Calculated properties

compound & symmetry & system & theory & result \\
\hline
hexagonal Y$_{2}$ScN$_{2}$Cl & P6$_{3}$/mmc, #194 & start: r²SCAN & G0W0 from r2SCAN & lifetime of electrons at 2 eV by G0W0 3.3 fs; inelastic mean free path of electrons at 2 eV by G0W0 1.2 nm; inelastic mean free path of electrons at 5 eV by G0W0 0.3 nm \\
Y2Ir2Sn & Immm & start: r²SCAN & G0W0 from r2SCAN & lifetime of electrons at 2 eV by G0W0 5.6 fs; inelastic mean free path of electrons at 2 eV by G0W0 2.2 nm; lifetime of holes at 2 eV by G0W0 5.3 fs; inelastic mean free path of holes at 2 eV by G0W0 1.5 nm; inelastic mean free path of electrons at 5 eV by G0W0 0.55 nm \\